Computed values

crystal; space group; system; expt.; method; remark; result
La2Ta2C3; C2/m; -; -; DFT (r2SCAN); -; "ρ_calc 9.91 g/cm^3; cohesive energy per atom 7.09 eV per atom; D(E_F) 0.393 per eV per atom"
YCuZnAsP; P3m1; -; -; DFT (r2SCAN); -; "ρ_calc 5.79 g/cm^3; energy above the lowest-energy combination of other phases 25 meV/atom; cohesive energy per atom 3.99 eV per atom"
Mg2TeSe; P-4m2; -; -; r²SCAN+rVV10; -; "ρ_calc 3.59 g/cm^3; energy above the lowest-energy combination of other phases 32 meV/atom; cohesive energy per atom 3.43 eV per atom"
Fe3Pt; Fm-3m; -; -; DFT (r2SCAN); -; "ρ_calc 11.59 g/cm^3; cohesive energy per atom 5.10 eV per atom; D(E_F) 0.577 per eV per atom"
Mo7C2; Pmma; no spin; -; DFT (r2SCAN); -; "ρ_calc 9.55 g/cm^3; cohesive energy per atom 6.08 eV per atom; D(E_F) 0.484 per eV per atom"
GdYBi22Cu8O48; P1; -; -; r²SCAN+U; -; "ρ_calc 8.63 g/cm^3; energy above the lowest-energy combination of other phases 75 meV/atom"
Y3Pd4As4; Immm; -; -; DFT (r2SCAN); -; "ρ_calc 7.97 g/cm^3; energy above the lowest-energy combination of other phases 34 meV/atom; cohesive energy per atom 4.78 eV per atom; D(E_F) 0.28 per eV per atom"
TiCoNiAl2; Pc; 2 + 2 superlattice; -; DFT (PBEsol); -; "ρ_calc 5.564 g/cm^3; mean NN distance 2.457 Å; a-axis lattice constant 10.17 Å; lattice constant b 5.492 Å; lattice parameter c 4.749 Å; β (conventional cell) 98.90 degrees"
Ni5ZrO4(BO3)2; Pnma; -; -; r²SCAN+U; -; "ρ_calc 5.33 g/cm^3; energy above the lowest-energy combination of other phases 3 meV/atom"
V2GaC MAX phase; -; -; density = 6.39 g/cm³ (theoretical density from lattice parameters); DFT (r2SCAN); -; "ρ_calc 6.48 g/cm^3; energy above the lowest-energy combination of other phases -58 meV/atom; cohesive energy per atom 5.54 eV per atom; D(E_F) 0.58 per eV per atom"
Ba3Co2O9; R-3c; -; -; DFT (r2SCAN); -; "ρ_calc 5.94 g/cm^3; energy above the lowest-energy combination of other phases 111 meV/atom; cohesive energy per atom 4.74 eV per atom"
MgSnBi2; I-42d; -; -; r²SCAN+rVV10; -; "ρ_calc 6.27 g/cm^3; energy above the lowest-energy combination of other phases 97 meV/atom; cohesive energy per atom 2.60 eV per atom; D(E_F) 0.00 per eV per atom"
Ag2AsSe3; P2_1/c; -; -; r²SCAN+rVV10; -; "ρ_calc 6.10 g/cm^3; energy above the lowest-energy combination of other phases 73 meV/atom; cohesive energy per atom 2.97 eV per atom"
La2Co4Cu5Ag; Cmmm; -; -; DFT (r2SCAN); -; "ρ_calc 8.29 g/cm^3; energy above the lowest-energy combination of other phases 81 meV/atom; cohesive energy per atom 4.14 eV per atom; D(E_F) 0.60 per eV per atom"
K6MgTe4; P6_3mc; -; -; r²SCAN+rVV10; -; "ρ_calc 2.95 g/cm^3; energy above the lowest-energy combination of other phases -27 meV/atom; cohesive energy per atom 2.82 eV per atom"
LaYH2I4; C2/m; -; -; rVV10; -; "ρ_calc 5.366 g/cm^3; mean NN distance 2.745 Å; a-axis lattice constant 31.73 Å; lattice constant b 4.126 Å; lattice parameter c 7.156 Å; β (conventional cell) 103.0 degrees"
Sc3Fe4Ge4; Immm; -; -; DFT (r2SCAN); -; "ρ_calc 6.16 g/cm^3; energy above the lowest-energy combination of other phases 27 meV/atom; cohesive energy per atom 4.70 eV per atom; D(E_F) 0.67 per eV per atom"
Hf2PtBe3; P6_3/mmc; -; -; DFT (PBEsol); -; "ρ_calc 11.89 g/cm^3; energy above the lowest-energy combination of other phases 78 meV/atom; D(E_F) 0.38 per eV per atom"
RbLiFe2O4; P2_1/c; -; -; r²SCAN+U; -; "ρ_calc 3.58 g/cm^3; energy above the lowest-energy combination of other phases 49 meV/atom"
Co15Ni2Pb; Cmcm; -; -; DFT (r2SCAN); -; "ρ_calc 9.27 g/cm^3; cohesive energy per atom 4.59 eV per atom; D(E_F) 0.65 per eV per atom"
Ba3Sb2S7; P1; -; -; r²SCAN+rVV10; -; "ρ_calc 3.95 g/cm^3; energy above the lowest-energy combination of other phases 103 meV/atom; cohesive energy per atom 4.18 eV per atom"
Si23.8B7.5Zr4.3O58.7N5.8 glass; -; -; -; r²SCAN+rVV10; a learned potential made the glass; "volumetric mass density 2.502 g/cm^3; E 66.274 GPa; mean coordination of the cations 3.920; average bond length d_avg 1.659 Å; ΔE_form -2.741 eV per atom"
CaAu6Ga4; P-6; -; -; DFT (r2SCAN); elastically unstable; ρ_calc 11.3 g/cm^3
Sc3MoN5; P-1; -; -; DFT (r2SCAN); -; "ρ_calc 4.50 g/cm^3; energy above the lowest-energy combination of other phases 77 meV/atom; cohesive energy per atom 6.16 eV per atom"